Simulation summary

| Crystal | Symmetry | System | Functional | Remark | Result |
|---|---|---|---|---|---|
| Fm-3m LaSe(100) on R-3 ZnTiO3(0001) | - | - | r2SCAN+rVV10 with HSE06 band edges | this method failed a lab check: a barrier's change between two metals on one substrate | Schottky barrier to the conduction band 0.52 eV; Schottky barrier to the valence band 4.24 eV |
| amorphous HfO2 | - | Ge on Hf's site, mean over sites | HSE06 | this method missed its lab check; a learned potential made the glass | vertical trap level above the valence band edge for q = -2 → -1 1.47 eV; vertical transition level (-2 → -1), depth below the conduction band minimum 4.14 eV |
| Sc2RhZn3 | R-3m | - | r²SCAN | - | zinc electric field gradient (V_zz) -4.18 ×10²¹ V/m²; EFG asymmetry parameter η at the Zn site 0.34; absolute value of eQV_zz/h at the zinc nucleus 12.3 MHz; maximum zinc nuclear quadrupole resonance (NQR) frequency 3.62 MHz |
| La2Mg2In | C2/m | - | r²SCAN | metallic, and in good metals electrons carry most of the heat | bulk-to-shear modulus ratio 1.61; longitudinal wave speed c_L 3.57 km/s; transverse wave speed c_T 2.09 km/s; average speed of sound 2.31 km/s; Debye characteristic temperature 225 K; minimum lattice thermal conductivity κ_min 0.46 W/(m K) |
| Au2Si | Pna21 | - | r²SCAN | - | Au 5d contribution to N(E_F) in states per eV per Au atom 0.088; Si 3p contribution to N(E_F) in states per eV per Si atom 0.36 |
| La3IrIn3Ge2 | P-62m | - | r²SCAN | - | real part of the dielectric function at 633 nm 7.1; imaginary part of the dielectric function at 633 nm 23 |
| Ir2CuSi | Fm-3m | - | r²SCAN | - | density of states at the Fermi level 0.28 per eV per atom |
| Tl2Cu2SnS4 | Ibam | - | r²SCAN | - | optical dielectric constant 9.32; optical refractive index 3.05; optical birefringence 0.103; reflectance in the transparent region below the gap 0.257; electronic contribution to the polarizability 36.3 Å³ per formula unit; maximum polar LO phonon wavenumber 360 1/cm |